Computed values

Nb2BaK3As4 (Cm); r2SCAN; bulk elastic modulus: 30 GPa
Te4Se (P3121); r²SCAN+rVV10; bulk elastic modulus: 23 GPa
GaSi4As (Imm2); r2SCAN; bulk elastic modulus: 86 GPa
VSnCaF6 (P-31c); r²SCAN+U; bulk elastic modulus: 61 GPa
SnBa2CsS4Cl (P21/c); r²SCAN+rVV10; bulk elastic modulus: 33 GPa
Sr2NiSe3O9 (P-1); r²SCAN+U; bulk elastic modulus: 49 GPa
TlH2PO4 (P21/c); r2SCAN; bulk elastic modulus: 28 GPa
Zn2FeCr3O8 (R-3m); r²SCAN+U; bulk elastic modulus: 195 GPa